DFT results

| formula | symmetry | system | method | zero-phonon line for hole capture in charge state 0 [eV] | E_rel (h⁺ capture at q = 0) [eV] | avg. phonon energy (h⁺ capture at q = 0) [meV] | lower-bound estimate of the Huang–Rhys parameter S for hole trapping in charge state 0 | classical activation energy for non-radiative capture of a hole by the defect with charge 0 [eV] | photoluminescence peak energy for radiative recombination of a valence-band hole with the defect in charge state 0 [eV] |
|---|---|---|---|---|---|---|---|---|---|
| K₂GeSe₃ | P1̄ | Se-site Br, 2i site at (0.37, 0.81, 0.92) | r2SCAN+rVV10 with HSE06 band edges | 1.45 | 0.87 | 17 | 52.2 | 0.09 | 0.57 |